* SrNiSn2 (Pnma): r2SCAN electric field gradient (EFG) Vzz at strontium nuclei 1.06 ×10²¹ V/m², EFG asymmetry (Sr) 0.89, modulus of the strontium nuclear quadrupole coupling e²Qq/h 7.84 MHz, highest nuclear quadrupole resonance frequency of strontium 1.22 MHz, electric field gradient (EFG) Vzz at nickel nuclei 1.17 ×10²¹ V/m², EFG asymmetry (Ni) 0.66
* Ba2Au6GeSi (C2/m): r2SCAN electric field gradient (EFG) Vzz at silicon nuclei 1.12 ×10²¹ V/m², EFG asymmetry (Si) 0.02
* K2PtN4O8Cl2 (P21/c, No. 14): r2SCAN electric field gradient (EFG) Vzz at potassium nuclei -0.98 ×10²¹ V/m², EFG asymmetry (K) 0.78, modulus of the potassium nuclear quadrupole coupling e²Qq/h 1.42 MHz, highest nuclear quadrupole resonance frequency of potassium 0.781 MHz, electric field gradient (EFG) Vzz at chlorine nuclei 27.8 ×10²¹ V/m², EFG asymmetry (Cl) 0.06
* GaAgCa3 (Cmcm, No. 63): r2SCAN electric field gradient (EFG) Vzz at silver nuclei 1.88 ×10²¹ V/m², EFG asymmetry (Ag) 0.17, electric field gradient (EFG) Vzz at gallium nuclei -0.47 ×10²¹ V/m², EFG asymmetry (Ga) 0.24, modulus of the gallium nuclear quadrupole coupling e²Qq/h 1.94 MHz, highest nuclear quadrupole resonance frequency of gallium 0.981 MHz
* Ga2Ta5C3 (R-3m, No. 166): r2SCAN electric field gradient (EFG) Vzz at gallium nuclei -13.0 ×10²¹ V/m², EFG asymmetry (Ga) 0.00, modulus of the gallium nuclear quadrupole coupling e²Qq/h 53.7 MHz, highest nuclear quadrupole resonance frequency of gallium 26.8 MHz
* GaBa3Sb (C2/m, No. 12): r²SCAN+rVV10 electric field gradient (EFG) Vzz at gallium nuclei 1.75 ×10²¹ V/m², EFG asymmetry (Ga) 0.62, modulus of the gallium nuclear quadrupole coupling e²Qq/h 7.22 MHz, highest nuclear quadrupole resonance frequency of gallium 3.83 MHz, electric field gradient (EFG) Vzz at antimony nuclei 3.90 ×10²¹ V/m², EFG asymmetry (Sb) 0.25
* Ag2SeCl (P21/c): r2SCAN electric field gradient (EFG) Vzz at selenium nuclei 47.3 ×10²¹ V/m², EFG asymmetry (Se) 0.19, electric field gradient (EFG) Vzz at chlorine nuclei -7.53 ×10²¹ V/m², EFG asymmetry (Cl) 0.27, modulus of the chlorine nuclear quadrupole coupling e²Qq/h 14.9 MHz, highest nuclear quadrupole resonance frequency of chlorine 7.53 MHz
* Ga2NiCo2 (Cmcm, No. 63): r2SCAN electric field gradient (EFG) Vzz at nickel nuclei 2.04 ×10²¹ V/m², EFG asymmetry (Ni) 0.48, modulus of the nickel nuclear quadrupole coupling e²Qq/h 7.97 MHz, highest nuclear quadrupole resonance frequency of nickel 4.14 MHz